Computed values

1. W$_2$N in P6$_3$/mmc: HSE06 calculated band gap 0.00 eV
2. Ba$_2$TaAs$_3$ in Cmcm, evaluated at temperature T = 300 K: r2SCAN+rVV10 frequency below which heat is carried (50%) 45 cm-1, frequency below which heat is carried (90%) 106 cm-1
3. LaYS$_2$ in R$\bar{3}$m: r2SCAN elastic constant (C11) 150 GPa, elastic constant (C12) 43.1 GPa, elastic constant (C13) 77.5 GPa, elastic constant (C33) 122 GPa, elastic constant (C44) 73.0 GPa, elastic constant (C14) 32.3 GPa
4. NbMn$_2$Ni$_9$ in P4/mmm: r2SCAN reflectance (450 nm) 62 %, reflectance (550 nm) 62 %, reflectance (633 nm) 60 %, reflectance (650 nm) 59 %
5. C$_{11}$H$_{19}$N$_4$O$_4$P in P$\bar{1}$: r2SCAN+rVV10 nearest neighbours (H–O) 1.01 Å, nearest neighbours (H–N) 1.03 Å, nearest neighbours (C–H) 1.09 Å, nearest neighbours (C–N) 1.34 Å, nearest neighbours (C–C) 1.39 Å, nearest neighbours (P–O) 1.51 Å
6. CaAl2Si2-type BaMg$_2$As$_2$ (0001), Mg termination above As, from the bulk band edges: HSE06 surface electron affinity 2.55 eV
7. BaCaHf$_2$O$_6$ in Amm2: mBJ mean electron mass 0.83 m_e
8. NiMoH$_6$ in R$\bar{3}$m: HSE06 volume 5.6 Å³/atom